Simulation summary

[r²SCAN+rVV10 with HSE06 band edges] trigonal Al3 Cl12 Dy1 (P3₁12) (remark: only lower bounds): n-type pinning energy below the conduction band minimum = 1.17 eV